{"formula": "VO2F", "sg": "P4/n", "case": "(101) surface plane", "xc": "r²SCAN+rVV10", "E_surf [J m-2]": 0.2}
{"formula": "Co2GaGe", "sg": "P4/mmm", "xc": "r²SCAN + SOC", "local orbital moment on Co for spin quantisation along the c axis [μB]": 0.024, "Co orbital moment for magnetization along the a axis [μB]": 0.024}
{"formula": "β-Ti3Au", "sg": "Pm-3n", "xc": "DFT (r2SCAN)", "B_0 [GPa]": 145}
{"formula": "SrMgI4", "sg": "P2/m", "xc": "r²SCAN+rVV10 shifted to the HSE06 gap", "refractive index n (λ → ∞)": 1.97, "electronic dielectric constant": 3.89, "n at 589 nm": 2.03, "zero-frequency electronic birefringence Δn(0)": 0.037, "Δn at 589 nm": 0.043, "ν_d": 23}
{"formula": "Cr3Ge", "sg": "Pm-3n", "case": "-3% biaxial strain in the (111) plane", "xc": "v2-sregTM", "density of states within about 0.2 eV of the Fermi energy [states/eV per atom]": 0.740}
{"formula": "CuGaTeS", "sg": "Cc", "case": "at 600 K", "xc": "DFT (r2SCAN)", "third-order anharmonic force in classically sampled thermal configurations as a percent of the harmonic force": 29, "four-phonon scattering as a percentage of all scattering of heat-carrying phonons": 21, "coherences' conductivity κ_C as a percentage of total lattice thermal conductivity": 4}
{"formula": "Y3Pd7Au2", "sg": "R-3m", "xc": "DFT (r2SCAN)", "shortest Pd–Pd bond length [Å]": 2.66, "Pd–Au nearest-neighbor distance [Å]": 2.77, "Y–Pd nearest-neighbor distance [Å]": 3.04, "Y–Au nearest-neighbor distance [Å]": 3.11}
{"formula": "Mg3Pt12Ga", "sg": "P4/mmm", "xc": "DFT (r2SCAN)", "position of the reflectivity dip [nm]": 650, "reflectance at the dip [%]": 59}
{"formula": "NiAs2O4", "sg": "P42/mbc", "xc": "r²SCAN+U", "density [g/cm3]": 4.70, "energy above the lowest-energy combination of other phases [meV per atom]": -39}
{"formula": "R-3c IrF3(01-12) on R-3c RhF3(01-12)", "xc": "r²SCAN+rVV10 with HSE06 band edges", "VBM of IrF3 relative to RhF3 [eV]": 0.979, "CBM of IrF3 relative to RhF3 [eV]": 1.01}
{"formula": "SrS2", "sg": "I4/mcm", "xc": "r²SCAN with HSE06 band edges", "p-type Fermi-level pinning energy relative to the valence band maximum [eV]": -1.28, "E_C − E_F at the n-type dopability limit [eV]": 1.34}
{"formula": "Mg3WN4", "sg": "Pmn21", "case": "N_i", "xc": "r²SCAN with HSE06 band edges", "remark": "further charges may be stable", "trap depth E_c − E_t (3+/2+) [eV]": 4.75, "trap level E_t − E_v (2+/1+) [eV]": 0.55, "trap depth E_c − E_t (2+/1+) [eV]": 4.28, "trap level E_t − E_v (1+/0) [eV]": 1.34, "trap depth E_c − E_t (1+/0) [eV]": 3.49}
{"formula": "Cu2O3", "sg": "Fdd2", "xc": "r²SCAN + SOC", "remark": "The undoped crystal's own electrons and holes change the coefficient by 10 μV/K or more up to 10¹⁸ per cm³ at 300 K, up to 10²⁰ at 600 K and up to 10²¹ at 900 K, and the second set's often at heavier doping and lower temperature too. Those values, of which some even have their sign reversed, hang on the gap, and on giving electrons and holes the same relaxation time. r2SCAN usually makes a gap too narrow. HSE06 gives these bands a gap of 1.52 eV; The holes are so heavy that they may hop rather than move in bands, which the calculation assumes", "undoped thermopower S at room temperature with relaxation time inversely proportional to the DOS [μV/K]": -711, "undoped thermopower S at 600 K with relaxation time inversely proportional to the DOS [μV/K]": -374, "undoped thermopower S at 900 K with relaxation time inversely proportional to the DOS [μV/K]": -259}
{"formula": "ordered AgIn0.5Ga0.5Se2", "sg": "I-4", "case": "V_In", "xc": "r²SCAN+rVV10 with HSE06 band edges", "remark": "further charges may be stable", "trap level E_t − E_v (2-/3-) [eV]": 1.13, "trap depth E_c − E_t (2-/3-) [eV]": 0.05}
{"formula": "ZnMnSnO4", "sg": "P4122", "xc": "r²SCAN+U", "avg. Bader charge (Zn) [e]": 1.35, "avg. Bader charge (Mn) [e]": 1.50, "avg. Bader charge (Sn) [e]": 2.53, "avg. Bader charge (O) [e]": -1.34}
{"formula": "SrZr4(AsO4)6", "sg": "R-3", "xc": "DFT (r2SCAN)", "phonon free energy F_ph(50 K) [meV per atom]": 74, "phonon free energy F_ph(100 K) [meV per atom]": 72, "phonon free energy F_ph(200 K) [meV per atom]": 61, "phonon free energy F_ph(298 K) [meV per atom]": 43, "phonon free energy F_ph(600 K) [meV per atom]": -46, "phonon free energy F_ph(1000 K) [meV per atom]": -218}
{"formula": "ZrO2", "sg": "P42/nmc", "case": "Si_Zr", "xc": "hybrid DFT (HSE06)", "trap level E_t − E_v (4+/3+) [eV]": 1.30, "trap depth E_c − E_t (4+/3+) [eV]": 4.41}
{"formula": "15R-SiC", "sg": "R3m", "case": "+0.75% shear strain between [11-20] and [1-100]", "xc": "DFT (PBEsol)", "hole effective mass m_h* harmonically averaged over directions [m_0]": 0.751, "energy difference ΔE with respect to the unstrained lattice [meV per atom]": 0.347, "tangential stress [GPa]": 1.433, "experiment": "unstrained SiC (6H, P63mc): hole mass = 1 m_e (single overall value)"}
{"formula": "ordered In0.2Ga0.8P", "sg": "I-4", "xc": "DFT (r2SCAN)", "remark": "doubtful", "conduction-band effective mass [m_0]": 0.33}
{"formula": "Au14InSn", "sg": "P4/mmm", "xc": "DFT (r2SCAN)", "average Bader volume per Au atom [Å3]": 18.4, "average Bader volume per In atom [Å3]": 15.3, "average Bader volume per Sn atom [Å3]": 16.7}
{"formula": "Hf2Re3Fe", "sg": "R-3m", "xc": "SevenNet-l3i5 (machine-learned potential)", "ΔH_f [eV per atom]": -0.3}
{"formula": "Sr2ZnAs2", "sg": "P-6m2", "xc": "r²SCAN+rVV10", "remark": "metallic, and in good metals electrons carry most of the heat", "B/G": 1.56, "longitudinal sound velocity v_L [km/s]": 4.10, "shear-wave speed c_s [km/s]": 2.41, "v_m [km/s]": 2.67, "characteristic Debye temperature Θ [K]": 264, "minimum lattice thermal conductivity κ_min [W/m·K]": 0.55}
{"formula": "ordered W0.5Mo0.5Se0.5S1.5", "sg": "P3m1", "xc": "hybrid DFT (HSE06)", "calculated smallest direct band-gap energy E_g,dir [eV]": 1.06, "calculated band gap with SOC [eV]": 0.77, "calculated min. direct gap (incl. SOC) [eV]": 0.77}
{"formula": "CuAl2SnSiAs5", "sg": "P1", "case": "neutral V_Cu", "xc": "DFT (r2SCAN)", "vacancy-induced change in total magnetic moment [μB]": 0.00}